Calculated properties

Y2NiIr3Ge4 (space group No. 115) by r2SCAN meta-GGA → sizes of spin moments (with spin-orbit coupling, Ni) 0.39 μB, net spin moment (with spin-orbit coupling) 0.52 μB per formula unit